Computed values

Mg(0001) on a fluorite-type CeO2(111) substrate; r2SCAN+rVV10; spacing 1.21 Å